Simulation summary

We ran r2SCAN+rVV10 on BaHfSe3 in C2221, #20 and found that its unsigned quadrupole coupling constant (QCC) of Hf is 1079 MHz and its highest-frequency Hf NQR line is 231 MHz. When Hf2Cr3Al in R-3m, #166 is calculated with DFT-r2SCAN, the resistivity × MFP, worst axis is 34.9 ×10⁻¹⁶ Ω m². When CoCu3 in R-3m, #166 is calculated with PET-OMat-S (machine-learned potential), the lowest optical phonon frequency at Γ (imaginary shown as negative) is 83.64 cm⁻¹. We ran DFT-r2SCAN on ScPdAl4 in Cmcm, #63 and found that its average interband contribution to Im(ε) in the 800–2500 nm range is 38. When SrV2O(PO4)2 in Pnma, #62 (calculated at 300 K) is calculated with r2SCAN+U, the phonon frequency below which 50% of the heat is carried is 65 cm⁻¹ and the phonon frequency below which 90% of the heat is carried is 321 cm⁻¹. We ran DFT-r2SCAN on Ti2NbH7 in P-3m1, #164 and found that its E_f is -0.34 eV atom⁻¹. We ran r2SCAN+rVV10 on Pmn21 Cu3PSe4(110) covered by P63/mmc Mg(10-10) and found that its minimum interfacial distance is 2.58 Å and its interface dipole potential is -0.846 eV. We ran DFT-r2SCAN on Sr3Pd7Zn2 in R-3m, #166 and found that its nearest-neighbour Pd–Zn distance is 2.56 Å, its minimum Pd–Pd interatomic distance is 2.78 Å, its nearest-neighbour Sr–Pd distance is 3.22 Å and its nearest-neighbour Sr–Zn distance is 3.24 Å. When AuSb2 in Pa-3, #205 is calculated with DFT-r2SCAN, the mean energy for a set of vacant lattice sites is 1.01 eV. When Li3YAc2Se6 in C2/m, #12 is calculated with r2SCAN+rVV10, the calculated band gap is 2.07 eV. When Fm-3m HfO2(110) covered by P6/mmm VB2(10-12) is calculated with r2SCAN+rVV10, the minimum interfacial distance is 1.91 Å and the interface dipole potential is 1.07 eV. When Hf4MnRu5 in P4/mmm, #123 is calculated with DFT-r2SCAN, the total magnetic moment per atom is 0.00 μB per atom.